Crystal & Symmetry & experiment & Functional & Result \\
\hline
AlIn$_3$Sb$_4$ & P-43m & - & r2SCAN+rVV10 & bulk over shear modulus 1.99; longitudinal sound speed 3.89 km/s; transverse sound speed 2.13 km/s; mean sound speed 2.38 km/s; Debye temperature 220 K; minimum lattice thermal conductivity 0.44 W/(m K) \\
chalcopyrite-type ZnGeP$_2$ & - & smallest direct gap 2.34 eV (chalcopyrite, 298 K, at Gamma) & HSEsol+SOC & calculated smallest direct gap 1.909 eV \\
PuMgRbSe$_3$ & Cmcm & - & r2SCAN+rVV10 & energy above hull 36 meV/atom; cohesive energy 4.08 eV/atom; density 5.38 g/cm³; formation energy with spin-orbit coupling -1.650 eV/atom \\
In2NpI4Br2 & C2/m & - & r2SCAN+rVV10 & site moments (Np) 3.02 μB; site moments (I) -0.04 μB; site moments (Br) -0.04 μB \\